Calculated properties

| formula | symmetry | functional | result |
|---|---|---|---|
| MgZr4S8 | C2/m | r2SCAN | Drude plasma frequency 2.96 eV; v_F,rms 4.33 ×10⁵ m/s; ρ_0 × λ 25.2 ×10⁻¹⁶ Ω m²; lowest plasma frequency ω_p 0.77 eV; ω_p,max 3.66 eV; ρλ along the most favorable axis 16.3 ×10⁻¹⁶ Ω m² |
| Y3Rh7As4 | C2/m | r2SCAN | Drude plasma frequency 2.56 eV; v_F,rms 2.68 ×10⁵ m/s; ρ_0 × λ 21.9 ×10⁻¹⁶ Ω m²; lowest plasma frequency ω_p 2.13 eV; ω_p,max 2.99 eV; ρλ along the most favorable axis 16.7 ×10⁻¹⁶ Ω m² |
| Mg6AgGa2 | C2/m | r2SCAN | Drude plasma frequency 6.37 eV; v_F,rms 10.1 ×10⁵ m/s; ρ_0 × λ 13.0 ×10⁻¹⁶ Ω m²; lowest plasma frequency ω_p 6.33 eV; ω_p,max 6.45 eV; ρλ along the most favorable axis 12.9 ×10⁻¹⁶ Ω m² |
| PdSbSe3 | P2_1/m | r2SCAN+rVV10 | Drude plasma frequency 2.78 eV; v_F,rms 3.13 ×10⁵ m/s; ρ_0 × λ 21.5 ×10⁻¹⁶ Ω m²; lowest plasma frequency ω_p 2.42 eV; ω_p,max 3.14 eV; ρλ along the most favorable axis 16.8 ×10⁻¹⁶ Ω m² |
| Co5Pt | Amm2 | r2SCAN | Drude plasma frequency 5.83 eV; v_F,rms 4.36 ×10⁵ m/s; ρ_0 × λ 8.56 ×10⁻¹⁶ Ω m²; lowest plasma frequency ω_p 5.51 eV; ω_p,max 6.26 eV; ρλ along the most favorable axis 7.00 ×10⁻¹⁶ Ω m² |
| La2Pt4CuZn3 | P-4m2 | r2SCAN | Drude plasma frequency 3.93 eV; v_F,rms 5.22 ×10⁵ m/s; ρ_0 × λ 17.8 ×10⁻¹⁶ Ω m²; lowest plasma frequency ω_p 3.33 eV; ω_p,max 4.19 eV; ρλ along the most favorable axis 15.8 ×10⁻¹⁶ Ω m² |
| Ag2IrO4 | C2/m | r2SCAN | Drude plasma frequency 1.92 eV; v_F,rms 2.00 ×10⁵ m/s; ρ_0 × λ 30.6 ×10⁻¹⁶ Ω m²; lowest plasma frequency ω_p 1.38 eV; ω_p,max 2.39 eV; ρλ along the most favorable axis 22.3 ×10⁻¹⁶ Ω m² |
| La4CoBiSb | Cmcm | r2SCAN+rVV10 | Drude plasma frequency 2.41 eV; v_F,rms 3.14 ×10⁵ m/s; ρ_0 × λ 29.8 ×10⁻¹⁶ Ω m²; lowest plasma frequency ω_p 2.37 eV; ω_p,max 2.47 eV; ρλ along the most favorable axis 26.8 ×10⁻¹⁶ Ω m² |
| Y2Pt3ZnSn4 | P-4m2 | r2SCAN | Drude plasma frequency 4.46 eV; v_F,rms 6.53 ×10⁵ m/s; ρ_0 × λ 17.6 ×10⁻¹⁶ Ω m²; lowest plasma frequency ω_p 3.79 eV; ω_p,max 4.75 eV; ρλ along the most favorable axis 15.8 ×10⁻¹⁶ Ω m² |
| TiNiZn | Cmcm | r2SCAN | Drude plasma frequency 2.95 eV; v_F,rms 2.95 ×10⁵ m/s; ρ_0 × λ 18.9 ×10⁻¹⁶ Ω m²; lowest plasma frequency ω_p 2.78 eV; ω_p,max 3.08 eV; ρλ along the most favorable axis 17.8 ×10⁻¹⁶ Ω m² |
| CaIrSn5 | P4/mmm | r2SCAN | Drude plasma frequency 4.30 eV; v_F,rms 7.58 ×10⁵ m/s; ρ_0 × λ 21.3 ×10⁻¹⁶ Ω m²; lowest plasma frequency ω_p 4.25 eV; ω_p,max 4.33 eV; ρλ along the most favorable axis 21.3 ×10⁻¹⁶ Ω m² |
| TbZnSn2 | P4/nmm | r2SCAN | Drude plasma frequency 5.15 eV; v_F,rms 7.99 ×10⁵ m/s; ρ_0 × λ 15.8 ×10⁻¹⁶ Ω m²; lowest plasma frequency ω_p 3.85 eV; ω_p,max 5.69 eV; ρλ along the most favorable axis 13.4 ×10⁻¹⁶ Ω m² |
| Tb2Mn3Cu9P7 | P-6 | r2SCAN | Drude plasma frequency 1.06 eV; v_F,rms 2.77 ×10⁵ m/s; ρ_0 × λ 129 ×10⁻¹⁶ Ω m²; lowest plasma frequency ω_p 0.79 eV; ω_p,max 1.45 eV; ρλ along the most favorable axis 71.0 ×10⁻¹⁶ Ω m² |
| LaTaNbGe2 | I-4m2 | r2SCAN | Drude plasma frequency 3.59 eV; v_F,rms 5.62 ×10⁵ m/s; ρ_0 × λ 22.7 ×10⁻¹⁶ Ω m²; lowest plasma frequency ω_p 2.08 eV; ω_p,max 4.14 eV; ρλ along the most favorable axis 17.6 ×10⁻¹⁶ Ω m² |
| BaPdPt | Imma | r2SCAN | Drude plasma frequency 2.00 eV; v_F,rms 3.68 ×10⁵ m/s; ρ_0 × λ 49.1 ×10⁻¹⁶ Ω m²; lowest plasma frequency ω_p 1.67 eV; ω_p,max 2.27 eV; ρλ along the most favorable axis 39.5 ×10⁻¹⁶ Ω m² |
| BaCaAg17 | R3m | r2SCAN | Drude plasma frequency 4.39 eV; v_F,rms 7.37 ×10⁵ m/s; ρ_0 × λ 20.2 ×10⁻¹⁶ Ω m²; lowest plasma frequency ω_p 4.18 eV; ω_p,max 4.80 eV; ρλ along the most favorable axis 18.2 ×10⁻¹⁶ Ω m² |
| LaFe4Si | Cmmm | r2SCAN | Drude plasma frequency 2.42 eV; v_F,rms 2.51 ×10⁵ m/s; ρ_0 × λ 22.5 ×10⁻¹⁶ Ω m²; lowest plasma frequency ω_p 1.79 eV; ω_p,max 3.10 eV; ρλ along the most favorable axis 14.2 ×10⁻¹⁶ Ω m² |
| MgAu2 | C2/m | r2SCAN | Drude plasma frequency 7.53 eV; v_F,rms 11.5 ×10⁵ m/s; ρ_0 × λ 10.3 ×10⁻¹⁶ Ω m²; lowest plasma frequency ω_p 6.95 eV; ω_p,max 8.12 eV; ρλ along the most favorable axis 9.10 ×10⁻¹⁶ Ω m² |
| HfPdAuZn | F-43m | r2SCAN | Drude plasma frequency 5.81 eV; v_F,rms 6.63 ×10⁵ m/s; ρ_0 × λ 10.1 ×10⁻¹⁶ Ω m² |
| Ca4Ag5Si3 | Cm | r2SCAN | Drude plasma frequency 2.55 eV; v_F,rms 3.68 ×10⁵ m/s; ρ_0 × λ 36.7 ×10⁻¹⁶ Ω m²; lowest plasma frequency ω_p 1.60 eV; ω_p,max 3.37 eV; ρλ along the most favorable axis 21.1 ×10⁻¹⁶ Ω m² |
| Zr3Al3N | Fd-3m | r2SCAN | Drude plasma frequency 2.42 eV; v_F,rms 2.79 ×10⁵ m/s; ρ_0 × λ 25.6 ×10⁻¹⁶ Ω m² |
| ZrRh | Pnma | r2SCAN | Drude plasma frequency 3.09 eV; v_F,rms 4.13 ×10⁵ m/s; ρ_0 × λ 22.6 ×10⁻¹⁶ Ω m²; lowest plasma frequency ω_p 2.80 eV; ω_p,max 3.26 eV; ρλ along the most favorable axis 20.5 ×10⁻¹⁶ Ω m² |
| SrCa5Ag6 | P2/m | r2SCAN | Drude plasma frequency 5.50 eV; v_F,rms 6.26 ×10⁵ m/s; ρ_0 × λ 11.2 ×10⁻¹⁶ Ω m²; lowest plasma frequency ω_p 5.41 eV; ω_p,max 5.57 eV; ρλ along the most favorable axis 11.1 ×10⁻¹⁶ Ω m² |
| Mg6RhAg5 | Immm | r2SCAN | Drude plasma frequency 6.28 eV; v_F,rms 8.91 ×10⁵ m/s; ρ_0 × λ 11.7 ×10⁻¹⁶ Ω m²; lowest plasma frequency ω_p 5.65 eV; ω_p,max 6.68 eV; ρλ along the most favorable axis 10.4 ×10⁻¹⁶ Ω m² |
| YFeCoSi2 | I-4m2 | r2SCAN | Drude plasma frequency 4.13 eV; v_F,rms 4.80 ×10⁵ m/s; ρ_0 × λ 14.1 ×10⁻¹⁶ Ω m²; lowest plasma frequency ω_p 3.71 eV; ω_p,max 4.87 eV; ρλ along the most favorable axis 10.4 ×10⁻¹⁶ Ω m² |
| CoNi5Zn6 | Cmmm | r2SCAN | Drude plasma frequency 4.53 eV; v_F,rms 5.58 ×10⁵ m/s; ρ_0 × λ 14.2 ×10⁻¹⁶ Ω m²; lowest plasma frequency ω_p 3.64 eV; ω_p,max 5.38 eV; ρλ along the most favorable axis 9.81 ×10⁻¹⁶ Ω m² |
| CrNiAl2 | P4/mmm | r2SCAN | Drude plasma frequency 3.26 eV; v_F,rms 3.48 ×10⁵ m/s; ρ_0 × λ 18.7 ×10⁻¹⁶ Ω m²; lowest plasma frequency ω_p 3.04 eV; ω_p,max 3.36 eV; ρλ along the most favorable axis 18.5 ×10⁻¹⁶ Ω m² |
| Fe2Pd8Sb | C2/m | r2SCAN | Drude plasma frequency 3.79 eV; v_F,rms 4.03 ×10⁵ m/s; ρ_0 × λ 16.7 ×10⁻¹⁶ Ω m²; lowest plasma frequency ω_p 3.46 eV; ω_p,max 4.16 eV; ρλ along the most favorable axis 14.7 ×10⁻¹⁶ Ω m² |
| Ba2RhPdGe | P4/nmm | r2SCAN | Drude plasma frequency 2.27 eV; v_F,rms 3.98 ×10⁵ m/s; ρ_0 × λ 39.3 ×10⁻¹⁶ Ω m²; lowest plasma frequency ω_p 1.23 eV; ω_p,max 2.64 eV; ρλ along the most favorable axis 29.1 ×10⁻¹⁶ Ω m² |
| Sc3Mg3Pt2 | P-62m | r2SCAN | Drude plasma frequency 3.63 eV; v_F,rms 3.99 ×10⁵ m/s; ρ_0 × λ 16.0 ×10⁻¹⁶ Ω m²; lowest plasma frequency ω_p 3.26 eV; ω_p,max 3.81 eV; ρλ along the most favorable axis 14.9 ×10⁻¹⁶ Ω m² |
| SrPtGa2Ge | Imm2 | r2SCAN | Drude plasma frequency 4.94 eV; v_F,rms 7.64 ×10⁵ m/s; ρ_0 × λ 16.0 ×10⁻¹⁶ Ω m²; lowest plasma frequency ω_p 4.23 eV; ω_p,max 5.38 eV; ρλ along the most favorable axis 14.1 ×10⁻¹⁶ Ω m² |
| SrSc4O6 | Cmcm | r2SCAN | Drude plasma frequency 2.74 eV; v_F,rms 3.27 ×10⁵ m/s; ρ_0 × λ 23.5 ×10⁻¹⁶ Ω m²; lowest plasma frequency ω_p 1.11 eV; ω_p,max 3.32 eV; ρλ along the most favorable axis 16.9 ×10⁻¹⁶ Ω m² |